First-principles data

The (010) surface of Nb3C2 [Fddd] was studied in r²SCAN, where its electron work function equals 3.82 eV. A (0001)-oriented surface of BaCaAu2In2 [#164] (Ba-terminated, with AuIn beneath) was studied in r²SCAN, where its electron work function equals 2.59 eV. Within GGA-PBEsol, a (11-20)-oriented surface of HfZrN [#156] (4.8 Å thin film) is found to have an electron work function of 3.28 eV. Within HSE, a (100)-oriented surface of WTi3C4 [#139] (8.6 Å thin film) is found to have an electron work function of 3.90 eV. Within r²SCAN, a (010)-oriented surface of Mn2FeGe3 [#65] (FeGe-terminated, with Ge beneath) is found to have an electron work function of 4.54 eV. A (10-10)-oriented surface of Sr3Al2NbO9 [#164] (terminated by a half-occupied layer of O, with SrAlO, 2 O and SrNbO beneath) was studied in r²SCAN, where its electron work function equals 5.81 eV. The (101) surface of MnP-type PdGe [Pnma] (ending in Ge over Ge and 2 Pd) was studied in r²SCAN, where its electron work function equals 4.83 eV. Within r²SCAN, a (11-22)-oriented surface of Ti6O [#163] is found to have an electron work function of 3.93 eV.